{"compound": "Ti2Co3Pt3", "space_group": "Pmmm", "system": "(001) slab", "method": "DFT (r2SCAN)", "γ_surf [J/m2]": 2.40}
{"compound": "Ti2CN", "space_group": "Cmc21", "method": "PET-OMAD-S (machine-learned potential)", "ΔH_f [eV per atom]": -0.89}
{"compound": "discandium trisulfide", "space_group": "C2/m", "system": "small electron polaron", "method": "DFT (r2SCAN)", "remark": "no self-trapped carrier was found", "trapping energy [eV]": 0.00}
{"compound": "natisite-type lithium titanosilicate", "method": "r2SCAN+U", "D_calc [g/cm^3]": 3.10, "signed distance to the hull of all other phases (positive above) [meV/atom]": -12}